DFT results

crystal & symmetry & case & method & minimum optical phonon frequency ω_min at the Γ point (imaginary modes negative) [cm⁻¹] \\
\hline
D022 Al3Nb & - & uniaxial strain ε = +1% along [110] & PET-MAD-S 1.6 (machine-learned potential) & 184.6 \\
TaVC & P3m1 & - & DFT (PBE) & 176.6 \\